| Compound | Space group | Case | Functional | Remark | Result |
|---|---|---|---|---|---|
| BaSrMgAsP | Cmc21 | electrons | HSE06 + spin-orbit coupling | - | thermoelectric power at 600 K and a carrier density of 1e+18 cm⁻³ -483 μV/K; thermoelectric power at 600 K and a carrier density of 1e+19 cm⁻³ -288 μV/K; thermoelectric power at 600 K and a carrier density of 1e+20 cm⁻³ -119 μV/K; thermoelectric power at 600 K and a carrier density of 1e+21 cm⁻³ -62 μV/K |
| Cu3TaSe2S2 | Cmm2 | electrons | r2SCAN + spin-orbit coupling | - | thermoelectric power at 600 K and a carrier density of 1e+18 cm⁻³ -710 μV/K; thermoelectric power at 600 K and a carrier density of 1e+19 cm⁻³ -512 μV/K; thermoelectric power at 600 K and a carrier density of 1e+20 cm⁻³ -315 μV/K; thermoelectric power at 600 K and a carrier density of 1e+21 cm⁻³ -126 μV/K |
| C8H8O4Zn | P-1 | electrons | HSE06 + spin-orbit coupling | - | thermoelectric power at 600 K and a carrier density of 1e+18 cm⁻³ -620 μV/K; thermoelectric power at 600 K and a carrier density of 1e+19 cm⁻³ -422 μV/K; thermoelectric power at 600 K and a carrier density of 1e+20 cm⁻³ -225 μV/K; thermoelectric power at 600 K and a carrier density of 1e+21 cm⁻³ -43 μV/K |
| SbO2 | Pnna | holes | HSE06 + spin-orbit coupling | - | thermoelectric power at 600 K and a carrier density of 1e+18 cm⁻³ 739 μV/K; thermoelectric power at 600 K and a carrier density of 1e+19 cm⁻³ 541 μV/K; thermoelectric power at 600 K and a carrier density of 1e+20 cm⁻³ 343 μV/K; thermoelectric power at 600 K and a carrier density of 1e+21 cm⁻³ 150 μV/K |
| Pd2As | Cmc21, orthorhombic | free holes | r2SCAN + spin-orbit coupling | The undoped crystal's own electrons and holes change the coefficient by 10 μV/K or more up to 10²¹ per cm³ at 300 K, up to 10²¹ at 600 K and up to 10²¹ at 900 K, and the second set's often at heavier doping and lower temperature too. Those values, of which some even have their sign reversed, hang on the overlap, and on giving electrons and holes the same relaxation time. r2SCAN can close a real gap. HSE06 gives these bands no gap | thermoelectric power at 600 K and a carrier density of 1e+18 cm⁻³ -4 μV/K; thermoelectric power at 600 K and a carrier density of 1e+19 cm⁻³ -4 μV/K; thermoelectric power at 600 K and a carrier density of 1e+20 cm⁻³ -4 μV/K; thermoelectric power at 600 K and a carrier density of 1e+21 cm⁻³ 2 μV/K |
| Bi4SeS5 | C2/m, monoclinic | free holes | HSE06 + spin-orbit coupling | - | thermoelectric power at 600 K and a carrier density of 1e+18 cm⁻³ -191 μV/K; thermoelectric power at 600 K and a carrier density of 1e+19 cm⁻³ 421 μV/K; thermoelectric power at 600 K and a carrier density of 1e+20 cm⁻³ 323 μV/K; thermoelectric power at 600 K and a carrier density of 1e+21 cm⁻³ 154 μV/K |
| Ga3ZnON3 | P1, triclinic | free holes | r2SCAN + spin-orbit coupling | - | thermoelectric power at 600 K and a carrier density of 1e+18 cm⁻³ 723 μV/K; thermoelectric power at 600 K and a carrier density of 1e+19 cm⁻³ 525 μV/K; thermoelectric power at 600 K and a carrier density of 1e+20 cm⁻³ 331 μV/K; thermoelectric power at 600 K and a carrier density of 1e+21 cm⁻³ 158 μV/K |
| In2AgSbTe2 | Cmc21, orthorhombic | conduction electrons | HSE06 + spin-orbit coupling | - | thermoelectric power at 600 K and a carrier density of 1e+18 cm⁻³ -238 μV/K; thermoelectric power at 600 K and a carrier density of 1e+19 cm⁻³ -106 μV/K; thermoelectric power at 600 K and a carrier density of 1e+20 cm⁻³ -97 μV/K |
| CaSr3Te4 | Cmmm, orthorhombic | free holes | r2SCAN + spin-orbit coupling | - | thermoelectric power at 600 K and a carrier density of 1e+18 cm⁻³ 554 μV/K; thermoelectric power at 600 K and a carrier density of 1e+19 cm⁻³ 357 μV/K; thermoelectric power at 600 K and a carrier density of 1e+20 cm⁻³ 173 μV/K; thermoelectric power at 600 K and a carrier density of 1e+21 cm⁻³ 54 μV/K |
| YWN3 | R3c | electrons | HSE06 + spin-orbit coupling | - | thermoelectric power at 600 K and a carrier density of 1e+18 cm⁻³ -678 μV/K; thermoelectric power at 600 K and a carrier density of 1e+19 cm⁻³ -480 μV/K; thermoelectric power at 600 K and a carrier density of 1e+20 cm⁻³ -284 μV/K; thermoelectric power at 600 K and a carrier density of 1e+21 cm⁻³ -100 μV/K |
| GaIn5F8 | I-4, tetragonal | free holes | r2SCAN + spin-orbit coupling | - | thermoelectric power at 600 K and a carrier density of 1e+18 cm⁻³ 817 μV/K; thermoelectric power at 600 K and a carrier density of 1e+19 cm⁻³ 618 μV/K; thermoelectric power at 600 K and a carrier density of 1e+20 cm⁻³ 420 μV/K; thermoelectric power at 600 K and a carrier density of 1e+21 cm⁻³ 222 μV/K |
| Sr4Ba3O7 | Immm, orthorhombic | free holes | HSE06 + spin-orbit coupling | - | thermoelectric power at 600 K and a carrier density of 1e+18 cm⁻³ 750 μV/K; thermoelectric power at 600 K and a carrier density of 1e+19 cm⁻³ 552 μV/K; thermoelectric power at 600 K and a carrier density of 1e+20 cm⁻³ 359 μV/K; thermoelectric power at 600 K and a carrier density of 1e+21 cm⁻³ 191 μV/K |
| sulfohalite (Na6S2O8ClF) | - | free holes | HSE06 + spin-orbit coupling | The holes are so heavy that they may hop rather than move in bands, which the calculation assumes | thermoelectric power at 600 K and a carrier density of 1e+18 cm⁻³ 930 μV/K; thermoelectric power at 600 K and a carrier density of 1e+19 cm⁻³ 732 μV/K; thermoelectric power at 600 K and a carrier density of 1e+20 cm⁻³ 533 μV/K; thermoelectric power at 600 K and a carrier density of 1e+21 cm⁻³ 332 μV/K |
| BaSF | C2/m, monoclinic | free holes | HSE06 + spin-orbit coupling | - | thermoelectric power at 600 K and a carrier density of 1e+18 cm⁻³ 783 μV/K; thermoelectric power at 600 K and a carrier density of 1e+19 cm⁻³ 584 μV/K; thermoelectric power at 600 K and a carrier density of 1e+20 cm⁻³ 385 μV/K; thermoelectric power at 600 K and a carrier density of 1e+21 cm⁻³ 183 μV/K |
| SnMgCu2Te4 | I-42m, tetragonal | free holes | HSE06 + spin-orbit coupling | - | thermoelectric power at 600 K and a carrier density of 1e+18 cm⁻³ 543 μV/K; thermoelectric power at 600 K and a carrier density of 1e+19 cm⁻³ 348 μV/K; thermoelectric power at 600 K and a carrier density of 1e+20 cm⁻³ 168 μV/K; thermoelectric power at 600 K and a carrier density of 1e+21 cm⁻³ 58 μV/K |
| Ti(IO3)4 (titanium(IV) iodate) | P-1, triclinic | conduction electrons | r2SCAN + spin-orbit coupling | - | thermoelectric power at 600 K and a carrier density of 1e+18 cm⁻³ -623 μV/K; thermoelectric power at 600 K and a carrier density of 1e+19 cm⁻³ -426 μV/K; thermoelectric power at 600 K and a carrier density of 1e+20 cm⁻³ -241 μV/K; thermoelectric power at 600 K and a carrier density of 1e+21 cm⁻³ -108 μV/K |
| monoclinic Dy2O3 | C2/m | holes | r2SCAN + spin-orbit coupling | - | thermoelectric power at 600 K and a carrier density of 1e+18 cm⁻³ 815 μV/K; thermoelectric power at 600 K and a carrier density of 1e+19 cm⁻³ 617 μV/K; thermoelectric power at 600 K and a carrier density of 1e+20 cm⁻³ 419 μV/K; thermoelectric power at 600 K and a carrier density of 1e+21 cm⁻³ 227 μV/K |
| LaInO3 (lanthanum indate) | P63/mmc, hexagonal | conduction electrons | r2SCAN + spin-orbit coupling | - | thermoelectric power at 600 K and a carrier density of 1e+18 cm⁻³ -469 μV/K; thermoelectric power at 600 K and a carrier density of 1e+19 cm⁻³ -275 μV/K; thermoelectric power at 600 K and a carrier density of 1e+20 cm⁻³ -110 μV/K |
| In2Zn2S5 | R3m, rhombohedral | free holes | HSE06 + spin-orbit coupling | - | thermoelectric power at 600 K and a carrier density of 1e+18 cm⁻³ 608 μV/K; thermoelectric power at 600 K and a carrier density of 1e+19 cm⁻³ 410 μV/K; thermoelectric power at 600 K and a carrier density of 1e+20 cm⁻³ 216 μV/K; thermoelectric power at 600 K and a carrier density of 1e+21 cm⁻³ 37 μV/K |
| PdK3H5 | P4/mbm, tetragonal | free holes | HSE06 + spin-orbit coupling | - | thermoelectric power at 600 K and a carrier density of 1e+18 cm⁻³ 676 μV/K; thermoelectric power at 600 K and a carrier density of 1e+19 cm⁻³ 478 μV/K; thermoelectric power at 600 K and a carrier density of 1e+20 cm⁻³ 286 μV/K; thermoelectric power at 600 K and a carrier density of 1e+21 cm⁻³ 125 μV/K |
| costibite (cobalt antimony sulfide) | - | conduction electrons | HSE06 + spin-orbit coupling | - | thermoelectric power at 600 K and a carrier density of 1e+18 cm⁻³ -506 μV/K; thermoelectric power at 600 K and a carrier density of 1e+19 cm⁻³ -451 μV/K; thermoelectric power at 600 K and a carrier density of 1e+20 cm⁻³ -269 μV/K; thermoelectric power at 600 K and a carrier density of 1e+21 cm⁻³ -142 μV/K |
| SiS2-type beryllium bromide | - | conduction electrons | HSE06 + spin-orbit coupling | - | thermoelectric power at 600 K and a carrier density of 1e+18 cm⁻³ -548 μV/K; thermoelectric power at 600 K and a carrier density of 1e+19 cm⁻³ -352 μV/K; thermoelectric power at 600 K and a carrier density of 1e+20 cm⁻³ -178 μV/K; thermoelectric power at 600 K and a carrier density of 1e+21 cm⁻³ -82 μV/K |
| PtAsP | P213, cubic | conduction electrons | r2SCAN + spin-orbit coupling | The undoped crystal's own electrons and holes change the coefficient by 10 μV/K or more up to 10¹⁹ per cm³ at 900 K, and the second set's often at heavier doping and lower temperature too. Those values hang on the gap, and on giving electrons and holes the same relaxation time. r2SCAN usually makes a gap too narrow. HSE06 gives these bands a gap of 1.10 eV | thermoelectric power at 600 K and a carrier density of 1e+18 cm⁻³ -529 μV/K; thermoelectric power at 600 K and a carrier density of 1e+19 cm⁻³ -337 μV/K; thermoelectric power at 600 K and a carrier density of 1e+20 cm⁻³ -178 μV/K; thermoelectric power at 600 K and a carrier density of 1e+21 cm⁻³ -109 μV/K |
| MgRb3H5 | I4/mcm, tetragonal | free holes | HSE06 + spin-orbit coupling | - | thermoelectric power at 600 K and a carrier density of 1e+18 cm⁻³ 618 μV/K; thermoelectric power at 600 K and a carrier density of 1e+19 cm⁻³ 420 μV/K; thermoelectric power at 600 K and a carrier density of 1e+20 cm⁻³ 230 μV/K; thermoelectric power at 600 K and a carrier density of 1e+21 cm⁻³ 78 μV/K |